Simulation summary

When Ac2(CN2)S2 in C2/m is calculated with r2SCAN, the E(VB) − E(VB−1) is 0.28 eV. When Pb substituting for Au in L10 AuCu in P4/mmm (1 in 16) is calculated with HSE06, the electronic DOS in a window of about ±0.4 eV centered on the Fermi energy is 0.212 states/eV per atom.